First-principles data

compound	space group	theory	remark	result
AgTeSe4	#13	PBEsol	-	cell volume 316.9 Å³; number of formula units Z 2
MgAl2SnO6	#164	rev-vdW-DF2	-	cell volume V 113.2 Å³; number of formula units Z 1; volume per atom 11.32 Å³
Pr2Pt8B	#187	r2SCAN+rVV10	-	unit cell volume 190.7 Å³; number of atoms in the cell 11
BAl3PSb3	#160	PET-MAD-S 1.6 (machine-learned potential)	-	cell volume V (hexagonal axes) 600.5 Å³; number of atoms in the cell 24
MgZnSi2N4	#10	PBE	-	volume of the conventional unit cell 69.64 Å³; number of formula units Z 1
LuAlHF5	#107	HSE06	-	volume of the conventional unit cell 240.8 Å³; number of formula units Z 2
boron monoselenide	#42	optPBE-vdW	-	unit-cell volume (16 atoms) 274.8 Å³
RbGaF4	P4/mmm	r2SCAN	doubtful: two programs disagree under PBEsol	unit cell volume (6 atoms) 92.69 Å³